DFT results

Sc2HfZr3Zn6 (I4mm), -1% isotropic strain within the (001) plane
functional: HISS
calculated bandgap energy: 0.00 eV

Mg2BN2Br (C2/c)
functional: r2SCAN
B 2p orbital occupancy per atom: 1.4
DOS-weighted average of E − E_VBM over occupied B 2p states: -3.05 eV
N 2p orbital occupancy per atom: 4.6
DOS-weighted average of E − E_VBM over occupied N 2p states: -2.22 eV
Br 4p orbital occupancy per atom: 5.7
DOS-weighted average of E − E_VBM over occupied Br 4p states: -1.95 eV

ScTa2In3 (Cmmm)
functional: r2SCAN
density: 10.30 g/cc
avg. NN distance rNN: 2.944 Å
a-axis lattice constant: 4.298 Å
cell parameter along the b axis: 12.59 Å
lattice parameter c: 4.476 Å
average nearest-neighbor distance at the 12-coordinate Ta site: 3.045 Å

SrLaY2S4 (P2/m)
functional: r2SCAN
average atomic basin volume of strontium from Bader analysis: 18.1 Å3
average atomic basin volume of lanthanum from Bader analysis: 23.1 Å3
average atomic basin volume of yttrium from Bader analysis: 15.5 Å3
average atomic basin volume of sulfur from Bader analysis: 28.9 Å3